TiFe2Ir (space group F-43m) / r2SCAN meta-GGA / relative change in magnetic moment per unit volumetric strain, (dM/M)/(dV/V) 1.09 / hydrostatic bulk modulus 199 GPa